Simulation summary

- VMo2Se2Te4 (P3m1), biaxially strained by +1% in the (0001) plane: PBEsol+DMFT electronic heat capacity coefficient γ 24.723 mJ/(mol K²)